DFT results

Within HLE17, VNbCaO6 (P-1, #2) (67% unlike-species pairs, P-1 ordering) is found to have an onset of the high-absorption region (α ≥ 10/μm) of 2.889 eV, a spectral reflectance at 589 nm of 18.35 %, a refractive index at 589 nm of 2.499, an imaginary refractive index (589 nm) of 0.000, a refractive index at 193 nm of 1.833 and an imaginary refractive index (193 nm) of 1.280. Sn2La2O5Se2 (I4/mmm, #139) was studied in mBJ, where its onset of the high-absorption region (α ≥ 10/μm) equals 2.899 eV, its spectral reflectance at 589 nm equals 18.75 %, its refractive index at 589 nm equals 2.502, its imaginary refractive index (589 nm) equals 0.230, its refractive index at 193 nm equals 2.323 and its imaginary refractive index (193 nm) equals 1.327. Mg4Ag2InGaS8 (Amm2) was studied in r2SCAN, where its onset of the high-absorption region (α ≥ 10/μm) equals 3.461 eV, its spectral reflectance at 589 nm equals 16.92 %, its refractive index at 589 nm equals 2.398, its imaginary refractive index (589 nm) equals 0.000, its refractive index at 193 nm equals 2.679 and its imaginary refractive index (193 nm) equals 1.290. BaF2 (P63/mmc, #194) (pressure: 16 GPa) was studied in WC, where its onset of the high-absorption region (α ≥ 10/μm) equals 7.333 eV, its spectral reflectance at 589 nm equals 7.825 %, its refractive index at 589 nm equals 1.777, its imaginary refractive index (589 nm) equals 0.000, its refractive index at 193 nm equals 2.036 and its imaginary refractive index (193 nm) equals 0.001. In experiments on BaF2 (Fm-3m) at ambient pressure, the refractive index is 1.458 (at 4000 nm). Within PBEsol, Al2Ga2P3As (P3m1) is found to have an onset of the high-absorption region (α ≥ 10/μm) of 2.644 eV, a spectral reflectance at 589 nm of 33.95 %, a refractive index at 589 nm of 3.790, an imaginary refractive index (589 nm) of 0.085, a refractive index at 193 nm of 1.196 and an imaginary refractive index (193 nm) of 2.745. RbKCdO2 (I4mm) (+3% biaxial strain in the (001) plane, other dimensions held) was studied in r2SCANh, where its onset of the high-absorption region (α ≥ 10/μm) equals 3.898 eV, its spectral reflectance at 589 nm equals 8.776 %, its refractive index at 589 nm equals 1.842, its imaginary refractive index (589 nm) equals 0.000, its refractive index at 193 nm equals 1.140 and its imaginary refractive index (193 nm) equals 1.149. SnIn2ZnSb4 (Fmm2, #42) was studied in HSEsol, where its onset of the high-absorption region (α ≥ 10/μm) equals 1.477 eV, its spectral reflectance at 589 nm equals 41.94 %, its refractive index at 589 nm equals 3.977, its imaginary refractive index (589 nm) equals 1.622, its refractive index at 193 nm equals 0.881 and its imaginary refractive index (193 nm) equals 2.238. Al8GaInAs4Sb6 (Pm, #6) was studied in mTASK, where its onset of the high-absorption region (α ≥ 10/μm) equals 3.060 eV, its spectral reflectance at 589 nm equals 25.49 %, its refractive index at 589 nm equals 3.039, its imaginary refractive index (589 nm) equals 0.039, its refractive index at 193 nm equals 1.680 and its imaginary refractive index (193 nm) equals 2.885. Within r2SCAN+D3(BJ), alpha-SeO2 is found to have an onset of the high-absorption region (α ≥ 10/μm) of 4.398 eV, a spectral reflectance at 589 nm of 13.25 %, a refractive index at 589 nm of 2.145, an imaginary refractive index (589 nm) of 0.000, a refractive index at 193 nm of 1.907 and an imaginary refractive index (193 nm) of 1.246. Experiment gives it a refractive index of 1.76 (at 589 nm). Ga6TeSe2S3 (P3m1, #156) was studied in HSE06+D3, where its onset of the high-absorption region (α ≥ 10/μm) equals 3.602 eV, its spectral reflectance at 589 nm equals 21.41 %, its refractive index at 589 nm equals 2.722, its imaginary refractive index (589 nm) equals 0.030, its refractive index at 193 nm equals 2.510 and its imaginary refractive index (193 nm) equals 2.420. Within HSEsol, TiK2Br6 (I4/m, #87) is found to have an onset of the high-absorption region (α ≥ 10/μm) of 2.939 eV, a spectral reflectance at 589 nm of 13.84 %, a refractive index at 589 nm of 2.184, an imaginary refractive index (589 nm) of 0.000, a refractive index at 193 nm of 2.099 and an imaginary refractive index (193 nm) of 0.777. BaSiO3 (P212121) was studied in r2SCAN-L, where its onset of the high-absorption region (α ≥ 10/μm) equals 6.165 eV, its spectral reflectance at 589 nm equals 7.549 %, its refractive index at 589 nm equals 1.758, its imaginary refractive index (589 nm) equals 0.000, its refractive index at 193 nm equals 2.269 and its imaginary refractive index (193 nm) equals 0.258. In experiments on it, the refractive index is 1.67. Sr3GeO (Pnma) (at 6 GPa) was studied in r2SCAN (remark: doubtful: the k-mesh, or the interpolation on it, may be too coarse), where its onset of the high-absorption region (α ≥ 10/μm) equals 0.966 eV, its spectral reflectance at 589 nm equals 35.16 %, its refractive index at 589 nm equals 3.559 and its imaginary refractive index (589 nm) equals 1.083. Within r2SCAN, AlInTe2 (I4/mcm, #140) (initially C2/c) is found to have an onset of the high-absorption region (α ≥ 10/μm) of 1.953 eV, a spectral reflectance at 589 nm of 39.05 %, a refractive index at 589 nm of 4.200, an imaginary refractive index (589 nm) of 0.723, a refractive index at 193 nm of 1.372 and an imaginary refractive index (193 nm) of 2.301. LuPO4 (I41/amd) (on the lattice of LuSbO4) was studied in DD-PBE0, where its onset of the high-absorption region (α ≥ 10/μm) equals 8.086 eV, its spectral reflectance at 589 nm equals 6.477 %, its refractive index at 589 nm equals 1.683, its imaginary refractive index (589 nm) equals 0.000, its refractive index at 193 nm equals 1.887 and its imaginary refractive index (193 nm) equals 0.000. Within DSH, WLi8Se3O16 (P2, #3) is found to have an onset of the high-absorption region (α ≥ 10/μm) of 6.673 eV, a spectral reflectance at 589 nm of 7.698 %, a refractive index at 589 nm of 1.768, an imaginary refractive index (589 nm) of 0.000, a refractive index at 193 nm of 2.159 and an imaginary refractive index (193 nm) of 0.018. Within PBEsol, SiGeO4 (I-4) is found to have an onset of the high-absorption region (α ≥ 10/μm) of 5.626 eV, a spectral reflectance at 589 nm of 6.062 %, a refractive index at 589 nm of 1.653, an imaginary refractive index (589 nm) of 0.000 and a refractive index at 193 nm of 2.071. AlCu2BS4 (P1, #1) was studied in DSH, where its onset of the high-absorption region (α ≥ 10/μm) equals 3.257 eV, its spectral reflectance at 589 nm equals 22.42 %, its refractive index at 589 nm equals 2.799, its imaginary refractive index (589 nm) equals 0.010, its refractive index at 193 nm equals 2.641 and its imaginary refractive index (193 nm) equals 1.398. Within LDA, SnGe2Br6 (C2/m, #12) is found to have an onset of the high-absorption region (α ≥ 10/μm) of 2.898 eV, a spectral reflectance at 589 nm of 24.46 %, a refractive index at 589 nm of 2.957, an imaginary refractive index (589 nm) of 0.039, a refractive index at 193 nm of 0.706 and an imaginary refractive index (193 nm) of 1.877. Within RS-DDH, orthorhombic SiS2 (under biaxial strain of -3% in the (010) plane) (remark: doubtful: the result may owe much to the strain of another method's geometry) is found to have an onset of the high-absorption region (α ≥ 10/μm) of 5.987 eV, a spectral reflectance at 589 nm of 11.86 %, a refractive index at 589 nm of 2.050, a refractive index at 193 nm of 2.654 and an imaginary refractive index (193 nm) of 0.286. Within r2SCAN0, RbAlS2 (C2/c) is found to have an onset of the high-absorption region (α ≥ 10/μm) of 6.266 eV, a spectral reflectance at 589 nm of 8.825 %, a refractive index at 589 nm of 1.845, an imaginary refractive index (589 nm) of 0.000, a refractive index at 193 nm of 2.487 and an imaginary refractive index (193 nm) of 0.191. Bi3O4At (P4/mmm, #123) was studied in MGGAC, where its onset of the high-absorption region (α ≥ 10/μm) equals 2.940 eV, its spectral reflectance at 589 nm equals 24.09 %, its refractive index at 589 nm equals 2.918, its imaginary refractive index (589 nm) equals 0.162, its refractive index at 193 nm equals 1.958 and its imaginary refractive index (193 nm) equals 1.729. Within r2SCAN, CsCuSe (P63/mmc) is found to have an onset of the high-absorption region (α ≥ 10/μm) of 2.291 eV, a spectral reflectance at 589 nm of 21.62 %, a refractive index at 589 nm of 2.666, an imaginary refractive index (589 nm) of 0.408, a refractive index at 193 nm of 2.219 and an imaginary refractive index (193 nm) of 1.248. Within r2SCAN, AgSbF4 (P4/mmm, #123) is found to have an onset of the high-absorption region (α ≥ 10/μm) of 4.377 eV, a spectral reflectance at 589 nm of 9.977 %, a refractive index at 589 nm of 1.923, an imaginary refractive index (589 nm) of 0.000, a refractive index at 193 nm of 1.395 and an imaginary refractive index (193 nm) of 1.050. H8TiN2F6 (P-3m1, #164) (pressure: 2 GPa) was studied in DD-r2SCANH, where its onset of the high-absorption region (α ≥ 10/μm) equals 10.29 eV, its spectral reflectance at 589 nm equals 3.436 %, its refractive index at 589 nm equals 1.455, its imaginary refractive index (589 nm) equals 0.000, its refractive index at 193 nm equals 1.525 and its imaginary refractive index (193 nm) equals 0.000. cinnabar-type CdTe was studied in r2SCAN, where its onset of the high-absorption region (α ≥ 10/μm) equals 2.393 eV, its spectral reflectance at 589 nm equals 33.60 %, its refractive index at 589 nm equals 3.740, its imaginary refractive index (589 nm) equals 0.254, its refractive index at 193 nm equals 1.191 and its imaginary refractive index (193 nm) equals 2.039. In the lab, CdTe (F-43m) shows a refractive index of 2.6 (approximate). GaAlCu2Br8 (C2, #5) was studied in HSE06, where its onset of the high-absorption region (α ≥ 10/μm) equals 4.054 eV, its spectral reflectance at 589 nm equals 10.84 %, its refractive index at 589 nm equals 1.982, its imaginary refractive index (589 nm) equals 0.000, its refractive index at 193 nm equals 2.238 and its imaginary refractive index (193 nm) equals 0.600. Within TASK, Al2SeSCl2 (Pm, #6) (-2.4% uniaxial deformation along [010]) is found to have an onset of the high-absorption region (α ≥ 10/μm) of 6.278 eV, a spectral reflectance at 589 nm of 9.051 %, a refractive index at 589 nm of 1.861, an imaginary refractive index (589 nm) of 0.000, a refractive index at 193 nm of 2.547 and an imaginary refractive index (193 nm) of 0.169.